First-principles data

formula & space group & functional & result \\
\hline
BaCoZn3 & Pm-3m & PBEsol+DMFT & electronic heat capacity coefficient γ 8.045 mJ/(mol K²) \\
AuGe & Cmmm & a learned potential, harmonic, at constant volume, without any electrons' part, on a structure that the potential relaxed and DFT didn't & harmonic heat capacity at 298 K by a learned potential 47.4 J/(mol K) \\
monoclinic CeCa$_{4}$N$_{4}$ & C2/m & r2SCAN meta-GGA & vibrational entropy (50 K) 10.8 J/(mol K); vibrational entropy (100 K) 49.5 J/(mol K); vibrational entropy (200 K) 139.5 J/(mol K); vibrational entropy (298 K) 211.5 J/(mol K); vibrational entropy (600 K) 356.4 J/(mol K); vibrational entropy (1000 K) 468.0 J/(mol K) \\
trigonal Sc$_{3}$P$_{2}$Se & P$\bar{3}$m1 & r2SCAN meta-GGA & energy above hull 9 meV/atom; cohesive energy 5.38 eV/atom; states at Fermi level 0.24 per eV per atom; unenhanced Sommerfeld coefficient 3.42 mJ/(mol K²); density 3.95 g/cm³ \\